Computed values

At the r²SCAN+U+rVV10 level, C2H20CuLi2N6O22P6 [P-1] shows an O–H nearest-neighbor distance of 0.97 Å, a N–H nearest-neighbor distance of 1.01 Å, a C–N nearest-neighbor distance of 1.33 Å, a P–O nearest-neighbor distance of 1.48 Å, a Li–O nearest-neighbor distance of 1.87 Å and a Cu–O nearest-neighbor distance of 1.93 Å.

According to r²SCAN+rVV10, Cu₂InGaTe₄ [I4̄] (at 300 K) has a wavenumber below which modes carry 50% of the heat in a polycrystal with 100 nm grains of 43 cm^-1 and a wavenumber below which modes carry 90% of the heat in a polycrystal with 100 nm grains of 89 cm^-1.